With SCAN0, we obtain for Ag2ZnSiTe4 (I-4) a cell volume V of 469.2 Å³ and a number of formula units Z of 2. Calculations on Si<sub>2</sub>CGe (#25) with GFN1-xTB (tight binding) yield a cell volume V of 67.78 Å³ and a number of formula units Z of 1.